First-principles data

According to DFT (r2SCAN), Ce2CoSe4 [Pc] (remark: not an altermagnet) has a maximum spin polarization of the current over all directions of 0.00 %, a largest altermagnetic splitting between spin-up and spin-down bands of 0.00 eV and an average altermagnetic spin splitting of 0.000 eV.
At the r2SCAN with HSE06 band edges level, iron on the gallium site (FeGa) in GaInN$_{2}$ [I$\bar{4}$2d, No. 122] shows a charge-state transition level (3+/2+) under the CBM of 1.42 eV, a charge-state transition level (2+/+) referenced to the VBM of 0.38 eV, a charge-state transition level (2+/+) under the CBM of 1.11 eV, a charge-state transition level (+/0) referenced to the VBM of 0.63 eV and a charge-state transition level (+/0) under the CBM of 0.86 eV.
At the DFT (r2SCAN) level, CaSr$_{3}$O$_{4}$ [Pm$\bar{3}$m, No. 221] shows a mass density of 4.64 g cm⁻³, an energy relative to competing phases of 37 meV/atom and a cohesive energy E$_{c}$ of 5.35 eV atom⁻¹.
According to DFT (r2SCAN), Au$_{2}$Sr$_{2}$Ba [P2$_{1}$/m, No. 11] has a formation energy of -0.66 eV atom⁻¹.
According to DFT (r2SCAN), In$_{5}$MgCa$_{4}$ [P4/mmm, No. 123] has an elastic constant C$_{11}$ of 48.4 GPa, an elastic constant C$_{12}$ of 30.7 GPa, an elastic constant C$_{13}$ of 36.5 GPa, an elastic constant C$_{33}$ of 50.6 GPa, an elastic constant C$_{44}$ of 37.0 GPa and an elastic constant C$_{66}$ of 33.3 GPa.
According to r2SCAN with independent particles and HSE06's gap, at long wavelengths, TlAc3O6 [Cmc21] has a long-wavelength birefringence in the independent-particle approximation of 0.111 and an index of refraction n(λ → ∞) at the independent-particle level of 2.04.
At the DFT (r2SCAN) level, NbNi4B2 [Cmmm] shows a cell volume per atom of 9.8 Å^3/atom.
According to MN15-L, Zn$_{2}$SrF$_{6}$ [P$\bar{3}$1m, No. 162] (uniaxially strained by -1% along [1$\bar{1}$00]) has a theoretical minimum direct energy gap of 4.805 eV.